Computed values

Heusler SnVFe₂ by PBE+D3 (remark: in its own antiferromagnetic order) → net moment 0.00 μB/atom
Sr₂Sb₂O₂Se₃ in C2/m, No. 12, F_Se, Wyckoff 4i, at 0.37 0 0.3 in direct coordinates by r2SCAN with HSE06 band edges (remark: further charges may be stable; By its imaginary polar vibration the perfect crystal would distort at 0 K, and these numbers are for the undistorted form) → transition level above valence band (+1/-1) 0.56 eV, transition level below conduction band (+1/-1) 0.60 eV
Cd₄B₆O₁₃ in I-43m, No. 217 by r²SCAN → mean Bader charge (Cd) 1.34 e, mean Bader charge (B) 2.45 e, mean Bader charge (O) -1.54 e
GaSr₆N₅ in P6₃/mcm, No. 193, p-type conduction by HSE06 + spin-orbit coupling → Seebeck coefficient at 300 K (doping 1e+18 per cm³) 612 μV/K, Seebeck coefficient at 300 K (doping 1e+19 per cm³) 415 μV/K, Seebeck coefficient at 300 K (doping 1e+20 per cm³) 225 μV/K, Seebeck coefficient at 300 K (doping 1e+21 per cm³) 80 μV/K
Ag₂RuW in Amm2, No. 38 by PET-OMat-S (machine-learned potential) → shear modulus (Hill average) 47.38 GPa, Young's modulus (Hill average) 126.4 GPa, Poisson's ratio (Hill average) 0.334, longitudinal speed of sound in a polycrystal 3.864 km/s, transverse speed of sound in a polycrystal 1.931 km/s, elastic Debye temperature 254.1 K
Ga₂Mn₂Y₂B in C2/m, No. 12, +0.5% biaxial strain parallel to (100) by HSE06 → volume 16.8 Å³/atom
MgLaGeBr in R-3m, No. 166 by HSE06 → calculated least direct gap 1.55 eV, calculated band gap with spin-orbit coupling 1.24 eV
NbWIr2 in P4/mmm by r²SCAN → field gradient Vzz (Nb) 1.05 ×10²¹ V/m², field gradient's asymmetry (Nb) 0.00, quadrupole coupling size (Nb) 8.14 MHz, highest NQR line (Nb) 1.36 MHz, field gradient's asymmetry (W) 0.00
Co3GeN in Cmcm by r²SCAN → states at the Fermi level 0.28 per eV per atom
Ga₈PtSc₂ in P4/mmm, No. 123 by r²SCAN → colour CIELAB (L*) 83, colour CIELAB (a*) 0.00, colour CIELAB (b*) 0.00, colour CIELAB (C*) 0.00
LaPdF6 in P-1 by r²SCAN → bulk modulus 49 GPa
GaMo₆Si in Pm-3, No. 200 by r²SCAN (remark: metallic, and in good metals electrons carry most of the heat) → electronic thermal conductivity by Wiedemann Franz at 300 K 40 W/(m K), bulk over shear modulus 1.86, longitudinal sound speed 6.80 km/s, transverse sound speed 3.81 km/s, mean sound speed 4.24 km/s, Debye temperature 514 K, minimum lattice thermal conductivity 1.3 W/(m K)
InZr₂ScC in P4/mmm, No. 123 by r²SCAN → bulk modulus 128 GPa
beta-WLa₂O₆ in P2₁2₁2₁, No. 19, Laᵢ by r2SCAN with HSE06 band edges (remark: further charges may be stable) → zero phonon line (hole capture at charge +2) 3.49 eV, relaxation energy (hole capture at charge +2) 1.03 eV, mean phonon energy (hole capture at charge +2) 66 meV, emission peak if radiative (hole capture at charge +2) 2.46 eV, emission width at 300 K (hole capture at charge +2) 0.66 eV
Nd2O3 in P-3m1, carriers: electrons by PBEsol, with HSE06's band energies → electron mobility from full matrix elements, along the best axis 33 cm²/(V s), electron mobility in the basal plane, where the crystal is tetragonal, trigonal or hexagonal 33 cm²/(V s), electron mobility along c, where the crystal is tetragonal, trigonal or hexagonal 27 cm²/(V s), weighted electron mobility, the mobility times the density-of-states mass to the power 3/2 42 cm²/(V s), momentum relaxation time of electrons 14 fs, size of the Seebeck coefficient with 10¹⁸ electrons per cm³, by that model 460 μV/K
TaZr₂Te₆ in C2/m, No. 12, two-dimensional (2D) nanosheet, 1-layer by r2SCAN+D3(BJ) → energy of formation -0.71 eV/atom
Co₈Nb₂TaTi in P3m1, No. 156, Fe_Co (site 4 of 4), sublattice concentration 1/24 by r²SCAN (remark: doubtful) → substitution energy 0.02 eV
Pd₂YGe₂ in I4/mmm, No. 139, V_Y⁰, Y-rich by r²SCAN → unrelaxed formation energy 4.26 eV, change of net moment 0.0 μB
Ti₃MnS₆ in R-3, No. 148 by r²SCAN → magnetisation 0.20 T, spin polarisation at Fermi level -67 %
θ-Al2O3 in C2/m by r²SCAN → mean static permittivity 8.2, mean polar phonon 99 meV, mean phonon 62 meV; vs experimental value: Al2O3 (corundum, R-3c): static permittivity = 10 (microwave ceramic)
Pa₂SeBr₈ in C2/m, No. 12 by r2SCAN+rVV10 → band centre from the valence band top (filled shells, Br 4p) -2.26 eV
RuNaRbO₃ in C2/c, No. 15 by r²SCAN → energy above hull 57 meV/atom, cohesive energy 4.19 eV/atom, density 4.74 g/cm³
stannite-type SnHgCu₂Te₄ by r2SCAN+rVV10 → density 6.67 g/cm³, energy above competing phases 2 meV/atom, cohesive energy 2.95 eV/atom; vs experimental value: density = 6.81 g/cm³ (tetragonal, calculated from lattice parameters, X-ray diffraction)
KCu4Se3 in P4/mmm, (001) surface by r²SCAN → surface energy 0.33 J/m2
SnIn₂O₅ in Cmcm, No. 63, Fe_Sn by r2SCAN with HSE06 band edges (remark: further charges may be stable) → zero phonon line (electron capture at charge +1) 1.76 eV, relaxation energy (electron capture at charge +1) 0.97 eV, mean phonon energy (electron capture at charge +1) 63 meV, lower bound on the Huang Rhys factor (electron capture at charge +1) 15.3, emission peak if radiative (electron capture at charge +1) 0.79 eV
PdHgRb₂Cl₆ in I4/mmm, No. 139 by r2SCAN+rVV10 → volume 27.8 Å³/atom
PdSe₂S₄Br₂ in P-1, No. 2 by r2SCAN+rVV10 → mean Bader basin volume (Pd) 19.2 Å³, mean Bader basin volume (Se) 21.9 Å³, mean Bader basin volume (S) 24.8 Å³, mean Bader basin volume (Br) 32.9 Å³
Y₈AsP₃Te₄ in R-3m, No. 166 by r2SCAN+rVV10 → states at Fermi level with spin-orbit coupling 0.39 per eV per atom
Ta₅Ti₅N₈ in P6₃/mmc, No. 194 by r²SCAN → bulk modulus 300 GPa
BiIn₂Ba₅ in I4/mcm, No. 140 by r²SCAN → magnetisation 0.071 T, spin polarisation at Fermi level 15 %
WZr₂SiGe in P2/m, No. 10, 4/4 SL by PBEsol → energy of formation -0.74 eV/atom
InAu₂Ca in Fm-3m, No. 225 by r²SCAN → reflectance (450 nm) 79 %, reflectance (550 nm) 85 %, reflectance (633 nm) 88 %, reflectance (650 nm) 88 %